According to r²SCAN with HSE06 band edges, N on O's site in WO3 in Pbcn (site 8d at 0.22 0.49 0.01, in the growth that favours it most) has a formation energy with the Fermi level at midgap of 3.18 eV.

At the r²SCAN with HSE06 band edges level, Y on Sr's site in SrY2Si3O10 in P-1 (in the growth that favours it most) shows a formation energy with the Fermi level at midgap of -0.50 eV.